compound, symmetry, functional, result
monoclinic In2Ti2O5, C2/m, HSE06, unit cell volume (Z = 2) 294.3 Å³
rhombohedral Ni2FeSbO6, R-3, r²SCAN+U, unit cell volume (hexagonal axes) 325.8 Å³; number of formula units Z 3; volume per atom 10.86 Å³
MgAgAs-type ErPdSb, -, r2SCAN, unit cell volume 276.8 Å³; number of formula units Z 4; volume per atom 23.07 Å³
monoclinic Sc3Y2AlN6, C2/m, PBEsol, unit cell volume (24 atoms) 283.5 Å³
rhombohedral In3GaP4, R3m, r2SCAN, unit cell volume (hexagonal axes) 585.1 Å³; number of atoms in the cell 24
monoclinic Pt2MgGa2, Cm, PET-OMat-S (machine-learned potential), unit cell volume 173.2 Å³; number of atoms in the cell 10; volume per atom 17.32 Å³
monoclinic Pd5Au7, C2/m, r2SCAN, unit cell volume 394.1 Å³; number of atoms in the cell 24; volume per atom 16.42 Å³
tetragonal TiAg2Al5, I4/mmm, PBEsol, unit cell volume 253.0 Å³; number of atoms in the cell 16
rhombohedral Sr2CrOsO6, R-3, r2SCAN, "unit cell volume (hexagonal axes, 30 atoms) 356.1 Å³; volume per atom 11.87 Å³"
RbLiTa2O6, Amm2, revPBE, unit cell volume (20 atoms) 265.8 Å³
monoclinic Ti2TaMoNb2C6, C2, HSE06, unit cell volume 252.3 Å³; number of formula units Z 2
ZnGaRhO4, Imma, r2SCAN, unit cell volume 298.8 Å³; number of formula units Z 4; volume per atom 10.67 Å³
orthorhombic AsClF4, Imm2, r²SCAN+rVV10, unit cell volume 217.0 Å³; number of atoms in the cell 12
In3Ga4Sb7, R3m, PBEsol, "unit cell volume (hexagonal axes, 42 atoms) 1310 Å³"
monoclinic CoPt3Ni4Si8, Cm, SevenNet-0 (machine-learned potential), unit cell volume (32 atoms) 428.1 Å³
hexagonal Mg4IrNiIn2, P-6m2, r2SCAN, unit cell volume (8 atoms) 151.2 Å³